Calculated properties

DFT (r2SCAN) gives BaSbS2F (P4/nmm, #129) a calculated ∂Eg/∂(ln V) of 1.67 eV and a calculated rate of change of the minimum vertical gap with the natural logarithm of volume of 1.68 eV.